Formula; Symmetry; Functional; Result
Rh1 Sc1 Zn1; P-62m, #189; r2SCAN meta-GGA; "magnitude of e²qQ/h at the Zn site 15.3 MHz; Zn NQR frequency ν_NQR (highest line) 4.39 MHz"
zinc metavanadate (ZnV2O6); C2/c, #15; r2SCAN meta-GGA; "magnitude of e²qQ/h at the V site 5.55 MHz; V NQR frequency ν_NQR (highest line) 1.12 MHz"
MnTi2Te6; P-3m1; r²SCAN+rVV10; "magnitude of e²qQ/h at the Ti site 15.7 MHz; Ti NQR frequency ν_NQR (highest line) 3.37 MHz"
Cu1 Fe3 Pd4; I4/mmm, #139; r2SCAN meta-GGA; "magnitude of e²qQ/h at the Cu site 5.92 MHz; Cu NQR frequency ν_NQR (highest line) 2.96 MHz"
CaMgSi; P-62m; r2SCAN meta-GGA; "magnitude of e²qQ/h at the Mg site 3.74 MHz; Mg NQR frequency ν_NQR (highest line) 1.03 MHz"
Ga1 Mn1 Se3; Pnma, #62; r2SCAN meta-GGA; "magnitude of e²qQ/h at the Ga site 3.76 MHz; Ga NQR frequency ν_NQR (highest line) 1.95 MHz"
potassium hexachlorohafnate (K2HfCl6); P21/c, #14; r²SCAN+rVV10; "magnitude of e²qQ/h at the Hf site 128 MHz; Hf NQR frequency ν_NQR (highest line) 26.7 MHz"
Ca1 Cr1 Nb1 O6 Sr1; Pc, #7; r²SCAN+U; "magnitude of e²qQ/h at the Ca site 1.77 MHz; Ca NQR frequency ν_NQR (highest line) 0.371 MHz; chromium electric field gradient (Vzz) 0.197 ×10²¹ V/m²; Cr quadrupolar asymmetry parameter ηQ 0.62; magnitude of e²qQ/h at the Cr site 0.714 MHz; Cr NQR frequency ν_NQR (highest line) 0.380 MHz"